{"compound": "ordered MgSi0.5Ge0.5O3", "space_group": "C2/m", "method": "DFT-PBEsol", "volume of the conventional unit cell (20 atoms) [Å³]": 173.4}